crystal	symmetry	system	theory	remark	result
NaYbMo2O8	I-4	-	r2SCAN	-	m_h (∥ ab) 2.5 m_0; hole effective mass along the c axis 13 m_0
MgHg2Se3	Imm2	-	OFR2	doubtful: the gap is so narrow that the bands may be inverted	m_e* 0.04 m_0
InAlPAs	Cm, no. 8	(010) face, film thickness 10.2 Å	HSE06	-	calculated E_gap 1.63 eV
RhRuSe4	P21/c	-	HSE06	-	calculated E_gap 0.00 eV
CoNbO4	C2/m	-	r2SCAN+U	-	average linear thermal expansion coefficient at 300 K 3.1 10⁻⁶/K; mean α_L (300–1000 K) 4.4 10⁻⁶/K; full-QHA average linear expansion coefficient α at 300 K 3.1 10⁻⁶/K; mean Gruneisen coefficient γ(300 K) 0.69; thermal pressure coefficient at 300 K 1.7 MPa/K; ZPE-induced relative change in equilibrium volume 0.61 % of volume
AuF2	Immm, no. 71	T/K = 300	r2SCAN+rVV10	-	κ_lat 8.0 W m-1 K-1; isotopically pure κ_ph 8.0 W m-1 K-1; κ_lat (grain size 100 nm) 6.2 W m-1 K-1; lattice thermal diffusivity 3.3 mm²/s; constant-volume heat capacity 2.41 MJ/(m³ K); heat-capacity-weighted anharmonic phonon linewidth as a percentage of frequency 4.4
NaBi3O4At2	Amm2, no. 38	-	r2SCAN	-	electron effective mass along the b axis 0.29 m_0; a-axis electron effective mass 0.30 m_0; electron effective mass along c 1.2 m_0
Ag2AlFeCl6I2	P1, no. 1	(1,1) superlattice	HSE06	doubtful: it relaxed to a cell whose proportions differ from the given one's by over 8%	volume 35.5 Å3/atom